Computed values

* BaAg2Cl6 (Immm): r2SCAN+rVV10 distance to the convex hull 22 meV atom⁻¹, cohesive energy Ec 3.20 eV atom⁻¹, density of states at the Fermi level 0.33 per eV per atom, bare linear specific-heat coefficient γb 7.02 mJ/(mol K²), crystal density 4.01 g/cm3
* Cr2(PO4)I (P21/c): r2SCAN+U heat capacity at 50 K and constant volume 33.6 J/(mol K), heat capacity at 100 K and constant volume 72.8 J/(mol K), heat capacity at 200 K and constant volume 119.2 J/(mol K), heat capacity at 298 K and constant volume 144.8 J/(mol K), heat capacity at 600 K and constant volume 178.4 J/(mol K), heat capacity at 1000 K and constant volume 191.2 J/(mol K)
* monoclinic Cu2Nb3Ti2 (C2/m): DFT (r2SCAN) distance to the convex hull 86 meV atom⁻¹, cohesive energy Ec 5.20 eV atom⁻¹, density of states at the Fermi level 0.92 per eV per atom, bare linear specific-heat coefficient γb 15.19 mJ/(mol K²), crystal density 7.46 g/cm3
* Co5Pd4 (I4/mmm): PBEsol+DMFT electronic specific heat coefficient Cel/T 288.54 mJ/(mol K²)